DFT results

Crystal; Space group; Functional; Saturation magnetization [T]; Spin polarization P at the Fermi energy [%]
SnCr8Cu3S16; R3m, rhombohedral; r²SCAN; 0.54; 94